compound & space group & method & splitting of the top two valence bands [eV] \\
\hline
TlCl$_2$ & I4$_1$/a, no. 88 & r2SCAN+rVV10 & 0.06 \\
Ba$_3$GeO & I4/mcm, no. 140 & r2SCAN+rVV10 & 0.00 \\
SrLaInO$_4$ & Pca2$_1$, no. 29 & r²SCAN & 0.00 \\
Li$_4$Ca$_3$Ge$_2$N$_6$ & C2/m, no. 12 & r²SCAN & 0.19 \\